Calculated properties

Formula  Symmetry  System  Theory  Result
intermetallic TaNbV2Cr2  Imm2  1/1 superlattice  GGA-PBEsol  density of states within about 0.4 eV of the Fermi level 0.617 states/eV per atom
potassium molybdenum arsenide K2Mo3As3  P-6m2  -  rev-vdW-DF2  density of states within about 0.4 eV of the Fermi level 0.543 states/eV per atom
intermetallic Ti5Ru8Al3  P2/m  gallium atom occupying an aluminum lattice site (GaAl) (site 2 of 2), 1/6 substitution  GGA-PBEsol  density of states within about 0.4 eV of the Fermi level 0.451 states/eV per atom
intermetallic CoNi8  I4/mmm  platinum atom occupying a nickel lattice site (PtNi) (next to 1 Co and 11 Ni), 1/24 substitution  r²SCAN  density of states within about 0.4 eV of the Fermi level 1.072 states/eV per atom; spin polarisation near the Fermi level -73.72 %; net spin moment of the cell 23.6 μB; largest spin moment on one atom 2.091 μB